Calculated properties

PET-MAD-S 1.6 (machine-learned potential) gives LaAgF4 in P4/mmm a cell volume of 94.92 Å³ and a number of formula units Z of 1.
GFN1-xTB (tight binding) gives InGa2As3 in P3m1 a volume of the conventional unit cell (6 atoms) of 147.3 Å³ and a volume per atom of 24.54 Å³.